We ran DFT-r2SCAN on a Ga–In defect pair (GaSi–InSi) in Si-I and found that its minimum energy found with respect to the nearest pair for charge -2 and defect–defect distance 3.85 Å is -0.27 eV, its minimum energy found with respect to the nearest pair for charge -2 and defect–defect distance 4.52 Å is -0.38 eV and its minimum energy found with respect to the nearest pair for charge -2 and defect–defect distance 5.45 Å is -0.39 eV.